Crystal  Space group  System  Method  Remark  Result
BaPtSn2Ge  I4mm  -  r2SCAN  -  CIE L* 79; CIELAB a* -2; b* value -1; C* (CIELAB color) 2
RbPrIn2Br6  R3  -  r2SCAN+rVV10  -  conduction-band effective mass 2.10 m0
Ti8Ga5N4 (0001) surface  P-6m2  -  PBEsol  -  WF 4.2 eV
TiCuGaSi  P4/nmm  -  r2SCAN  -  λ at the reflectance dip 630 nm; reflectance at the local minimum of the reflection spectrum 46 %
Mg2NiSi  P63/mmc  -  r2SCAN  -  Vzz at the Mg nucleus 0.32 ×10²¹ V/m²; Mg-site field-gradient asymmetry parameter 0.00; size of the Mg NMR quadrupolar coupling CQ 1.53 MHz; max. NQR freq. (Mg) 0.460 MHz; Vzz at the Ni nucleus 4.72 ×10²¹ V/m²; Ni-site field-gradient asymmetry parameter 0.00
AgScSe2  P3m1  -  HSE06  -  calculated smallest direct band-gap energy Eg,dir 2.45 eV
potassium hydrogen selenite (KHSeO3)  P-1  -  r2SCAN  -  C44 14.6 GPa; C55 17.6 GPa; C66 16.0 GPa; C14 1.2 GPa; C15 0.8 GPa; C16 2.6 GPa
Mg3Fe4Pd6ZnAl6  Pmmm  double counting: fixed, bands: r2scan, kelvin: 600  r2SCAN+DMFT at 600 K with a fixed double counting  -  relative DMFT spectral weight of the magnetic ions at the poorer gap edge (taken as 0 for no gap or a gap set by a wide band) 0.00 %
TlScSe2  P63/mmc  -  r2SCAN+rVV10  -  mean Bader atomic volume of thallium 28.8 Å³; mean Bader atomic volume of scandium 10.8 Å³; mean Bader atomic volume of selenium 31.3 Å³
BiZrCl2  P-1  -  r2SCAN+rVV10  -  nearest-neighbour bond length d(Zr–Cl) 2.54 Å; nearest-neighbour bond length d(Bi–Zr) 2.98 Å
Fr2ZrW3O12  C2  native Zr interstitial  r2SCAN with HSE06 band edges  -  ZPL position for hole capture by a center of charge +3 2.99 eV; Franck–Condon shift for hole capture at charge +3 0.61 eV; mean energy of the phonons coupled to hole capture by a centre of charge +3 65 meV; lower bound on the HR factor for hole capture at charge +3 9.4; classical hole capture barrier (q = +3) 2.31 eV; vertical emission energy for radiative hole capture by the +3 state 2.38 eV
Er2OS2  P21/c  at 600 K  r2SCAN  -  lattice contribution to the thermal conductivity parallel to a 1.8 W m⁻¹ K⁻¹; κ_lat (b axis) 2.2 W m⁻¹ K⁻¹; c-axis lattice thermal conductivity 1.9 W m⁻¹ K⁻¹
TlCuHfSe3  Cmcm  -  r2SCAN with spin–orbit coupling  The undoped crystal's own electrons and holes change the coefficient by 10 μV/K or more up to 10¹⁸ per cm³ at 600 K and up to 10¹⁹ at 900 K, and the second set's often at heavier doping and lower temperature too. Those values hang on the gap, and on giving electrons and holes the same relaxation time. r2SCAN usually makes a gap too narrow. HSE06 gives these bands a gap of 1.19 eV  undoped Seebeck coefficient at 600 K in the density-of-states scattering model 325 uV/K; undoped Seebeck coefficient at 900 K in the density-of-states scattering model 252 uV/K
RbLa2CuSe4  Cmcm  -  r2SCAN+rVV10  -  E_above_hull 0.0 meV/atom; cohesive energy of the solid 4.85 eV/atom; ρ_calc 5.31 g/cm³
CsLiCeS3  P21/m  -  r2SCAN+rVV10  -  C46 5.3 GPa
Y2Pt3Si5  Ibam  -  r2SCAN  -  Vzz at the Y nucleus -4.73 ×10²¹ V/m²; Y-site field-gradient asymmetry parameter 0.33